Computed values

* Rb6CaI8 (space group R-3): r2SCAN+rVV10 volume of the unit cell (hexagonal axes, Z = 3) 2063 Å³
* LiHg6Cd (space group P4/mmm): GGA-PBEsol volume of the unit cell 171.7 Å³, number of atoms in the cell 8, volume per atom 21.47 Å³
* CuZr₄Se₄S₄ (space group F4̄3m, cubic): r²SCAN volume of the unit cell (Z = 4) 1177 Å³
* Ge₂Sn₃ZnO₆ (space group P4mm, tetragonal): rVV10 volume of the unit cell (Z = 1) 202.8 Å³
* HgCdSe2 (space group Cm): r2SCAN+D3(BJ)+SOC volume of the unit cell (16 atoms) 456.8 Å³
* GaAlNAs (space group R3m, rhombohedral): MS-B86bl volume of the unit cell (hexagonal axes, 12 atoms) 195.3 Å³, volume per atom 16.27 Å³
* Ta₂Nb₃Pt (space group Cmmm, orthorhombic): r²SCAN volume of the unit cell (12 atoms) 209.1 Å³
* BeInAl2AsSe3S (space group P1): r²SCAN volume of the unit cell 210.1 Å³, number of atoms in the cell 9
* lithium hydroxide (LiOH) (space group R3m, rhombohedral): GGA-PBEsol volume of the unit cell (hexagonal axes) 67.56 Å³, number of formula units Z 3
* GeSb2Te4 (space group R3m): optB88-vdW volume of the unit cell (hexagonal axes) 697.6 Å³, number of formula units Z 3, volume per atom 33.22 Å³
* TiVO₄ (space group C222₁, orthorhombic): r2SCAN+U volume of the unit cell (24 atoms) 269.8 Å³
* Sc5AsTe4 (space group Immm): GGA-PBEsol volume of the unit cell (Z = 2) 470.2 Å³, volume per atom 23.51 Å³
* NaLiCuF₆ (space group P312, trigonal): SevenNet-0 (machine-learned potential) volume of the unit cell 111.1 Å³, number of formula units Z 1
* TiPtNiCd (space group I4̄m2, tetragonal): GGA-PBEsol volume of the unit cell (8 atoms) 117.3 Å³
* MgNbVO2F8 (space group Cm): vdW-DF volume of the unit cell (Z = 2) 395.6 Å³
* MgCd₂Zn₃Se₆ (space group P31m, trigonal): PBE+D3(BJ)+U volume of the unit cell 298.6 Å³, number of formula units Z 1, volume per atom 24.89 Å³